Computed values

DFT (PBEsol) predicts that GaAlS2Se in Cm (+1% equibiaxial strain in (100)) has a static dielectric constant of 9.4.
r²SCAN+U predicts that Ca3FeRhO6 in R-3c has a highest phonon frequency of 666 cm-1, a highest longitudinal phonon frequency at gamma of 664 cm-1, a mean phonon frequency of 322 cm-1, a Debye temperature of the mean phonon frequency of 618 K, a widest phonon gap of 40 cm-1 and a zero point energy of 59.9 meV/atom.
HSEsol predicts that EuGa2Se4 in Fddd has a spin moment of Eu of 6.94 μB.
DFT (PBEsol) gives Ir7Ag in Fm-3m a Poisson's ratio (Hill average) of 0.287, a longitudinal speed of sound in a polycrystal of 5.207 km/s, a transverse speed of sound in a polycrystal of 2.846 km/s and an elastic Debye temperature of 389.2 K.